1. Ba2YBiO6 (space group R-3): DFT (r2SCAN) number of electrons in occupied 5p states per Ba atom 5.9, occupied Ba 5p band center relative to the valence band maximum -10.47 eV, number of electrons in occupied 4d states per Y atom 1.3, occupied Y 4d band center relative to the valence band maximum -2.05 eV, number of electrons in occupied 6s states per Bi atom 0.9, occupied Bi 6s band center relative to the valence band maximum -8.10 eV
2. La3MgN3 (space group P4/mmm): DFT (r2SCAN) number of electrons in occupied 5d states per La atom 1.6, lanthanum 5d band centre (filled states only, Fermi level at zero) -2.23 eV, number of electrons in occupied 4f states per La atom 0.2, lanthanum 4f band centre (filled states only, Fermi level at zero) -1.97 eV, number of electrons in occupied 2p states per N atom 4.1, nitrogen 2p band centre (filled states only, Fermi level at zero) -2.34 eV
3. Zr5Mn4Rh (space group P4/mmm): DFT (r2SCAN) number of electrons in occupied 4d states per Zr atom 3.2, zirconium 4d band centre (filled states only, Fermi level at zero) -2.04 eV, number of electrons in occupied 3d states per Mn atom 5.6, manganese 3d band centre (filled states only, Fermi level at zero) -2.78 eV, number of electrons in occupied 4d states per Rh atom 8.3, rhodium 4d band centre (filled states only, Fermi level at zero) -3.17 eV
4. LaNi2GaSb (space group P4/nmm): DFT (r2SCAN) number of electrons in occupied 4s states per Ga atom 1.2, gallium 4s band centre (filled states only, Fermi level at zero) -6.39 eV, number of electrons in occupied 4p states per Ga atom 2.3, gallium 4p band centre (filled states only, Fermi level at zero) -2.72 eV, number of electrons in occupied 5s states per Sb atom 1.5, antimony 5s band centre (filled states only, Fermi level at zero) -10.03 eV
5. Zr4Al11Ge (space group Pmmm): DFT (r2SCAN) number of electrons in occupied 4p states per Ge atom 2.8, germanium 4p band centre (filled states only, Fermi level at zero) -4.07 eV
6. Ta2Ga3Al4 (space group C2/m): DFT (r2SCAN) number of electrons in occupied 3p states per Al atom 2.1, aluminum 3p band centre (filled states only, Fermi level at zero) -4.21 eV
7. Zr6ZnSn (space group Pm-3): DFT (r2SCAN) number of electrons in occupied 5p states per Sn atom 3.0, tin 5p band centre (filled states only, Fermi level at zero) -3.09 eV
8. Sr8Co4Fe4O23 (space group Imm2): r2SCAN+U number of electrons in occupied 3d states per Co atom 6.8, cobalt 3d band centre (filled states only, Fermi level at zero) -4.64 eV, number of electrons in occupied 3d states per Fe atom 5.6, iron 3d band centre (filled states only, Fermi level at zero) -5.99 eV, number of electrons in occupied 2p states per O atom 5.1, oxygen 2p band centre (filled states only, Fermi level at zero) -2.62 eV
9. BaCoGe (space group C2/m): DFT (r2SCAN) number of electrons in occupied 5p states per Ba atom 6.0, barium 5p band centre (filled states only, Fermi level at zero) -13.99 eV, number of electrons in occupied 3d states per Co atom 7.9, cobalt 3d band centre (filled states only, Fermi level at zero) -2.00 eV, number of electrons in occupied 4s states per Ge atom 1.6, germanium 4s band centre (filled states only, Fermi level at zero) -8.53 eV
10. HfZn2Ge2 (space group Cmcm): DFT (r2SCAN) number of electrons in occupied 5d states per Hf atom 3.4, hafnium 5d band centre (filled states only, Fermi level at zero) -3.24 eV, number of electrons in occupied 3d states per Zn atom 10, zinc 3d band centre (filled states only, Fermi level at zero) -8.47 eV, number of electrons in occupied 4s states per Ge atom 1.4, germanium 4s band centre (filled states only, Fermi level at zero) -9.28 eV
11. Hg2AsCl (space group Pmma): r2SCAN+rVV10 number of electrons in occupied 3p states per Cl atom 5.7, occupied Cl 3p band center relative to the valence band maximum -2.18 eV
12. Ti5Rh (space group Cmmm): DFT (r2SCAN) number of electrons in occupied 3d states per Ti atom 2.9, titanium 3d band centre (filled states only, Fermi level at zero) -1.30 eV, number of electrons in occupied 4d states per Rh atom 8.3, rhodium 4d band centre (filled states only, Fermi level at zero) -3.19 eV
13. PbPt(PO4)2 (space group C2/m): DFT (r2SCAN) number of electrons in occupied 6s states per Pb atom 2.0, occupied Pb 6s band center relative to the valence band maximum -5.59 eV, number of electrons in occupied 6p states per Pb atom 0.7, occupied Pb 6p band center relative to the valence band maximum -4.13 eV, number of electrons in occupied 5d states per Pt atom 7.6, occupied Pt 5d band center relative to the valence band maximum -3.88 eV
14. BaCa2Au2 (space group Cmc21): DFT (r2SCAN) number of electrons in occupied 5p states per Ba atom 6.0, barium 5p band centre (filled states only, Fermi level at zero) -14.35 eV, number of electrons in occupied 5d states per Au atom 9.9, gold 5d band centre (filled states only, Fermi level at zero) -4.75 eV
15. RbLuBeS3 (space group Cmcm): DFT (r2SCAN) number of electrons in occupied 4p states per Rb atom 6.0, occupied Rb 4p band center relative to the valence band maximum -10.22 eV, number of electrons in occupied 5d states per Lu atom 1.9, number of electrons in occupied 4f states per Lu atom 14, occupied Lu 4f band center relative to the valence band maximum -3.57 eV, number of electrons in occupied 3p states per S atom 4.8
16. PbAm3I8 (space group P3m1): r2SCAN+rVV10 number of electrons in occupied 5p states per I atom 5.2, occupied I 5p band center relative to the valence band maximum -3.84 eV
17. CsGeVCl6 (space group P312): r2SCAN+U+rVV10 number of electrons in occupied 5p states per Cs atom 6.0, occupied Cs 5p band center relative to the valence band maximum -7.53 eV, number of electrons in occupied 4s states per Ge atom 1.9, occupied Ge 4s band center relative to the valence band maximum -5.92 eV, number of electrons in occupied 4p states per Ge atom 1.5, number of electrons in occupied 3d states per V atom 3.4
18. VO(SeO3)·H2O (space group P-1): r2SCAN+U+rVV10 number of electrons in occupied 2p states per O atom 4.8, occupied O 2p band center relative to the valence band maximum -4.00 eV
19. RbBaFe2Cl8 (space group C2/m): r2SCAN+U+rVV10 number of electrons in occupied 3p states per Cl atom 5.7, chlorine 3p band centre (filled states only, Fermi level at zero) -3.04 eV
20. LiLuP4O12 (space group C2/c): DFT (r2SCAN) number of electrons in occupied 5d states per Lu atom 1.1, occupied Lu 5d band center relative to the valence band maximum -3.34 eV, number of electrons in occupied 4f states per Lu atom 14, occupied Lu 4f band center relative to the valence band maximum -1.34 eV, number of electrons in occupied 3p states per P atom 1.1, occupied P 3p band center relative to the valence band maximum -5.50 eV
21. CH3NdO7S (space group P41): r2SCAN+rVV10 number of electrons in occupied 5d states per Nd atom 1.1, occupied Nd 5d band center relative to the valence band maximum -3.90 eV, number of electrons in occupied 1s states per H atom 0.5, occupied H 1s band center relative to the valence band maximum -6.14 eV, number of electrons in occupied 2p states per C atom 1.9, occupied C 2p band center relative to the valence band maximum -5.89 eV
22. TlCoCl3 (space group Pbca): r2SCAN+U number of electrons in occupied 6s states per Tl atom 2.0, occupied Tl 6s band center relative to the valence band maximum -3.00 eV, number of electrons in occupied 6p states per Tl atom 0.7, number of electrons in occupied 3d states per Co atom 7.2, occupied Co 3d band center relative to the valence band maximum -2.91 eV, number of electrons in occupied 3p states per Cl atom 5.5
23. BaRhIn (space group Pnma): DFT (r2SCAN) number of electrons in occupied 5p states per Ba atom 5.9, barium 5p band centre (filled states only, Fermi level at zero) -13.57 eV, number of electrons in occupied 4d states per Rh atom 8.7, rhodium 4d band centre (filled states only, Fermi level at zero) -1.72 eV, number of electrons in occupied 5s states per In atom 1.4, indium 5s band centre (filled states only, Fermi level at zero) -5.52 eV
24. RbMnCrF6 (space group P312): r2SCAN+U number of electrons in occupied 2p states per F atom 5.7, occupied F 2p band center relative to the valence band maximum -4.12 eV
25. Nb4C2AsS (space group P-6m2): DFT (r2SCAN) number of electrons in occupied 4p states per As atom 3.6, arsenic 4p band centre (filled states only, Fermi level at zero) -3.99 eV, number of electrons in occupied 3p states per S atom 4.5, sulfur 3p band centre (filled states only, Fermi level at zero) -5.77 eV
26. NiMnSe3 (space group R-3): DFT (r2SCAN) number of electrons in occupied 3d states per Ni atom 8.6, nickel 3d band centre (filled states only, Fermi level at zero) -2.54 eV, number of electrons in occupied 3d states per Mn atom 5.4, manganese 3d band centre (filled states only, Fermi level at zero) -3.43 eV, number of electrons in occupied 4p states per Se atom 4.6, selenium 4p band centre (filled states only, Fermi level at zero) -3.39 eV
27. LiMn2F6 (space group C2): r2SCAN+U number of electrons in occupied 3d states per Mn atom 4.9, occupied Mn 3d band center relative to the valence band maximum -3.12 eV, number of electrons in occupied 2p states per F atom 5.7, occupied F 2p band center relative to the valence band maximum -4.49 eV
28. Rb3CeAc2Se6 (space group C2/m): r2SCAN+rVV10 number of electrons in occupied 5f states per Ac atom 0.4, occupied Ac 5f band center relative to the valence band maximum -2.24 eV, number of electrons in occupied 4p states per Se atom 4.8, occupied Se 4p band center relative to the valence band maximum -2.43 eV
29. La5Rh3Ga2 (space group I213): DFT (r2SCAN) number of electrons in occupied 5d states per La atom 2.1, lanthanum 5d band centre (filled states only, Fermi level at zero) -2.10 eV, number of electrons in occupied 4f states per La atom 0.2, lanthanum 4f band centre (filled states only, Fermi level at zero) -1.83 eV, number of electrons in occupied 4d states per Rh atom 8.3, rhodium 4d band centre (filled states only, Fermi level at zero) -2.74 eV
30. CeAsOSe2 (space group P21/m): DFT (r2SCAN) number of electrons in occupied 5d states per Ce atom 1.3, cerium 5d band centre (filled states only, Fermi level at zero) -4.52 eV, number of electrons in occupied 4f states per Ce atom 1.1, cerium 4f band centre (filled states only, Fermi level at zero) -0.76 eV, number of electrons in occupied 4s states per As atom 1.8, arsenic 4s band centre (filled states only, Fermi level at zero) -11.23 eV
31. GaSbO3 (space group Pcca): DFT (r2SCAN) number of electrons in occupied 5p states per Sb atom 1.5, occupied Sb 5p band center relative to the valence band maximum -4.30 eV, number of electrons in occupied 2p states per O atom 5.0, occupied O 2p band center relative to the valence band maximum -3.64 eV
32. LiNbO3 (space group C2/c): DFT (r2SCAN) number of electrons in occupied 4d states per Nb atom 2.5, occupied Nb 4d band center relative to the valence band maximum -3.40 eV, number of electrons in occupied 2p states per O atom 4.9, occupied O 2p band center relative to the valence band maximum -1.91 eV